DFT results

According to optB88-vdW, YF3 (space group Pm-3m) has a cell volume (4 atoms) of 82.90 Å³.
According to r2SCAN+U, Ba2MnFeO6 (space group Fm-3m) has a unit cell volume of 498.4 Å³ and a number of atoms in the cell of 40.
According to MS0, YAg2Sb (space group No. 194) has a unit cell volume (8 atoms) of 176.2 Å³.
According to r2SCAN, Ca3Sc2O6 (space group No. 12) has a cell volume of 296.3 Å³ and a number of formula units Z of 2.
At the PBEsol level, Ba3Hf2TiP6 (space group C2/m) shows a unit-cell volume of 551.1 Å³ and a number of formula units Z of 2.
According to r2SCAN+U, Hg2VF6 (space group No. 74) has a volume of the conventional unit cell (Z = 4) of 1248 Å³ and a volume per atom of 34.68 Å³.
At the PET-OMAD-S (machine-learned potential) level, SrMg4AsP7 (space group No. 1) shows a volume of the conventional unit cell (13 atoms) of 255.6 Å³ and a volume per atom of 19.66 Å³.
According to r2SCAN, TlAsTeO6 (space group No. 74) has a unit cell volume of 470.5 Å³ and a number of atoms in the cell of 36.
At the PBEsol level, VFe2Pd4Pt2 (space group No. 12) (remark: doubtful) shows a conventional cell volume of 248.3 Å³ and a number of atoms in the cell of 18.
According to HSE06+D3, InSbTe3 (space group Pnma) has a volume of the conventional unit cell of 619.6 Å³ and a number of formula units Z of 4.
According to PW91, Rb2Cs2Se3S3 (space group No. 8) has a conventional cell volume of 713.0 Å³, a number of formula units Z of 2 and a volume per atom of 35.65 Å³.
At the HSE06+D3(BJ) level, TiZr2Se3S3 (space group No. 1) shows a volume of the unit cell (9 atoms) of 193.9 Å³ and a volume per atom of 21.54 Å³.
At the r2SCAN level, Sr16Y7AlTa8O48 (space group No. 87) shows a cell volume V of 2218 Å³ and a number of atoms in the cell of 160.
At the HSE06 level, BaSr2Au3O6 (space group No. 12) shows a volume of the conventional unit cell of 506.3 Å³ and a number of atoms in the cell of 24.
At the HSE06 level, Mg2HfPb (space group No. 123) shows a volume of the unit cell of 86.98 Å³ and a number of atoms in the cell of 4.
At the GFN1-xTB (tight binding) level, Ga4P2SbAs (space group No. 8) shows a cell volume of 388.8 Å³ and a number of atoms in the cell of 16.